Computed values

formula & symmetry & case & method & Δz of surface Te (positive away from the slab center) [Å] \\
\hline
orthorhombic Ba5In4Te4S7 & Imm2 & (010) surface plane, Te-terminated, with In beneath & r²SCAN+rVV10 & 0.03 \\